DFT results

Task: estimate the r2SCAN result for Ag3MnCr2Se6 (space group C2/m).
Answer: rigidity modulus 19.4 GPa, modulus of elasticity 53.6 GPa, ν 0.38, mass per unit volume 6.63 g/cc, bulk modulus (K) 74.2 GPa and universal elastic anisotropy (A_U) 1.9

Task: estimate the r2SCAN+rVV10 shifted to the HSE06 gap result for ordered Cs1.5K0.5ZnBr4 (space group P-3m1).
Answer: long-wavelength refractive index 1.70, electronic dielectric constant 2.89, refractive index at 589 nm 1.73, Δn(λ → ∞) 0.036, 589 nm birefringence 0.039 and Abbe number 35

Task: estimate the r2SCAN result for ZnIn2Ga6 (space group P2/m).
Answer: rigidity modulus 13.3 GPa, modulus of elasticity 36.9 GPa, ν 0.39, mass per unit volume 6.70 g/cc, bulk modulus (K) 54.5 GPa and universal elastic anisotropy (A_U) 1.7

Q: What does r2SCAN and r2SCAN+rVV10 give for BiInSe3 (space group R3m) (remark: signs depend on the cell's orientation)?
A: The lattice-mediated part of the Pockels coefficient r33 is -3.56 pm/V, the lattice-mediated part of the Pockels coefficient r22 is 3.41 pm/V, the lattice-mediated part of the Pockels coefficient r51 is 2.78 pm/V and the lattice-mediated part of the Pockels coefficient r13 is 0.57 pm/V.

Task: estimate the r2SCAN result for Sr2Ag3Zn2 (space group C2/m).
Answer: interband part of Im ε(ω) at a photon energy of 0.5 eV 58, interband part of Im ε(ω) at a photon energy of 0.75 eV 43, interband part of Im ε(ω) at a photon energy of 1 eV 33, interband part of Im ε(ω) at a photon energy of 1.25 eV 27, interband part of Im ε(ω) at a photon energy of 1.5 eV 16 and interband part of Im ε(ω) at a photon energy of 2 eV 9.4

Q: What does r2SCAN and HSE06 give for SrMn2As2 (space group I4/mmm)?
A: The low-frequency dielectric constant is 22.

Q: What does r2SCAN give for RbNaNpO4 (space group I4mm)?
A: The energy above the hull (EAH) is 65 meV atom⁻¹, the atomization energy per atom is 5.14 eV/atom, the mass per unit volume is 5.33 g/cc and the formation energy with SOC is -2.661 eV/atom.

Task: estimate the HSEsol+SOC result for ordered CdS0.75Te0.25 (space group Cm) (-1.5% uniaxial strain along [100]).
Answer: computed lowest direct bandgap 1.177 eV, energy relative to the unstrained structure 0.896 meV atom⁻¹ and σ (uniaxial, tension positive) -0.706 GPa

Task: estimate the r2SCAN+U result for SrVO(PO4) (space group C2/c).
Answer: hole mass parallel to the c-axis 0.30 m_0 and hole mass along the b-axis 40 m_0

Task: estimate the r2SCAN result for Ca2ZnSnO5 (space group Cmc21).
Answer: r.m.s. amplitude of vibration of calcium parallel to the a axis at 298 K 0.075 Å, u_rms(Ca) along b at 298 K 0.082 Å, root-mean-square displacement of calcium along the c axis at 298 K 0.113 Å, r.m.s. amplitude of vibration of zinc parallel to the a axis at 298 K 0.075 Å, u_rms(Zn) along b at 298 K 0.079 Å and root-mean-square displacement of zinc along the c axis at 298 K 0.089 Å

Task: estimate the PBEsol+DMFT result for V2PSe2 (space group R-3m).
Answer: largest paramagnetic-state d-shell local moment at long times 0.501 μB, largest instantaneous d-electron local moment 1.926 μB and quasiparticle mass enhancement 1.498

Task: estimate the r2SCAN + SOC result for valence-band holes in BiGa2S4 (space group P4/nnc).
Answer: maximum power factor per unit relaxation time (PF/τ) at room temperature 12 ×10¹⁰ W/(m K² s), maximum power factor per unit relaxation time (PF/τ) at 600 K 19 ×10¹⁰ W/(m K² s) and maximum power factor per unit relaxation time (PF/τ) at 900 K 20 ×10¹⁰ W/(m K² s)